Computed values

According to r2SCAN+rVV10, amorphous Si95Al5 oxynitride with 52% N (remark: a learned potential made the glass) has a vibrational entropy at 300 K of 1.37 k_B per atom and a zero-point energy of 108 meV/atom.
According to r2SCAN+rVV10, amorphous Hf50Lu39Si11 oxynitride with 47% N (remark: a learned potential made the glass) has a vibrational entropy at 300 K of 2.57 k_B per atom and a zero-point energy of 68.1 meV/atom.
At the r2SCAN+U level, K2NiF4-type CoLaSrO4 (I4mm, tetragonal) shows a vibrational entropy (50 K) of 7.7 J/(mol K), a vibrational entropy (100 K) of 34.3 J/(mol K), a vibrational entropy (200 K) of 96.6 J/(mol K), a vibrational entropy (298 K) of 148.4 J/(mol K), a vibrational entropy (600 K) of 256.9 J/(mol K) and a vibrational entropy (1000 K) of 343.0 J/(mol K).
At the DFT-r2SCAN level, PdNiV (Pmmm, orthorhombic) shows an energy above hull of 49 meV/atom, a cohesive energy of 4.70 eV/atom, a states at Fermi level of 0.70 per eV per atom, an unenhanced Sommerfeld coefficient of 4.98 mJ/(mol K²) and a density of 9.34 g/cm³.
At the DFT-r2SCAN level, Al2Cu5Mn (P4/mmm, tetragonal) shows an energy above hull of 24 meV/atom, a cohesive energy of 3.93 eV/atom, a states at Fermi level of 0.26 per eV per atom, an unenhanced Sommerfeld coefficient of 4.88 mJ/(mol K²) and a density of 7.07 g/cm³.
At the r2SCAN+rVV10 level, a-Al0.68Mg0.23Si0.09O1.43 (remark: a learned potential made the glass) shows a vibrational entropy at 300 K of 1.66 k_B per atom and a zero-point energy of 89.4 meV/atom.
At the DFT-r2SCAN level, ZnNi2La2 (Cmmm, orthorhombic) shows an energy above hull of 7 meV/atom, a cohesive energy of 4.04 eV/atom, a states at Fermi level of 0.77 per eV per atom, an unenhanced Sommerfeld coefficient of 9.00 mJ/(mol K²) and a density of 7.15 g/cm³.
According to DFT-r2SCAN, Ti7P2S2 (Imm2, orthorhombic) has an energy above hull of 68 meV/atom, a cohesive energy of 5.33 eV/atom, a states at Fermi level of 0.54 per eV per atom, an unenhanced Sommerfeld coefficient of 14.0 mJ/(mol K²) and a density of 4.75 g/cm³.